Rh₁₄CrHf (P4/mmm); r2SCAN; convex hull distance ΔE_hull: 31 meV per atom; cohesive energy per atom: 5.58 eV atom⁻¹; density of states at the Fermi level: 1.06 per eV per atom; unenhanced Sommerfeld coefficient γ: 40.2 mJ/(mol K²); mass density: 12.34 g cm⁻³; DFT+SOC formation energy: -0.203 eV atom⁻¹
Fe₃W (P4/mmm); r2SCAN; convex hull distance ΔE_hull: 103 meV per atom; cohesive energy per atom: 5.39 eV atom⁻¹; density of states at the Fermi level: 0.52 per eV per atom; unenhanced Sommerfeld coefficient γ: 4.88 mJ/(mol K²); mass density: 11.61 g cm⁻³; DFT+SOC formation energy: 0.107 eV atom⁻¹